WPdPt (space group Imm2)
functional: r²SCAN
shear modulus G: 133 GPa
E: 346 GPa
Poisson's coefficient ν: 0.30
mass per unit volume: 17.9 g/cc
inverse volume compressibility: 289 GPa
A^U: 0.64

LaMg2Ni2 (space group I4/mmm)
functional: r²SCAN
shear modulus G: 19.5 GPa
E: 53.2 GPa
Poisson's coefficient ν: 0.37
mass per unit volume: 5.20 g/cc
inverse volume compressibility: 66.9 GPa
A^U: 0.35

Ca5Sn2As6 (space group Pbam)
functional: r2SCAN+rVV10
shear modulus G: 21 GPa
E: 55 GPa

Mn3Ni3As2P (space group P-62m)
functional: r²SCAN
shear modulus G: 60.7 GPa
E: 156 GPa
Poisson's coefficient ν: 0.29
mass per unit volume: 7.35 g/cc
inverse volume compressibility: 121 GPa
A^U: 0.11

HfZr2N (space group R-3m)
functional: r²SCAN
shear modulus G: 74.7 GPa
E: 191 GPa
Poisson's coefficient ν: 0.28
mass per unit volume: 8.72 g/cc
inverse volume compressibility: 142 GPa
A^U: 2.2

Nb3Al3C (space group Fd-3m)
functional: r²SCAN
shear modulus G: 120 GPa
E: 297 GPa

Y3AuAl3Sn2 (space group P-62m)
functional: r²SCAN
shear modulus G: 37.3 GPa
E: 96.6 GPa
Poisson's coefficient ν: 0.30
mass per unit volume: 6.43 g/cc
inverse volume compressibility: 78.4 GPa
A^U: 0.94

SrLa3Mg4 (space group Pmmm)
functional: r²SCAN
shear modulus G: 18.9 GPa
E: 46.9 GPa
Poisson's coefficient ν: 0.24
mass per unit volume: 3.81 g/cc
inverse volume compressibility: 30.4 GPa
A^U: 2.5

AgPbRu2O7 (space group Imma)
functional: GGA-PBEsol
shear modulus G: 88 GPa
E: 226 GPa

TlCoPO4 (space group P21)
functional: r2SCAN+U
shear modulus G: 15 GPa
E: 41 GPa

V15Au (space group Pmmm)
functional: r²SCAN
shear modulus G: 63.4 GPa
E: 172 GPa
Poisson's coefficient ν: 0.35
mass per unit volume: 7.32 g/cc
inverse volume compressibility: 194 GPa
A^U: 0.05

Ti3RhP2 (space group P-4m2)
functional: r²SCAN
shear modulus G: 82.1 GPa
E: 214 GPa
Poisson's coefficient ν: 0.31
mass per unit volume: 5.95 g/cc
inverse volume compressibility: 183 GPa
A^U: 0.30